Calculated properties

Crystal & Space group & Method & Remark & Static permittivity \\
\hline
BaSnF6 & Fm-3m & r²SCAN & has imaginary modes & 4.5 \\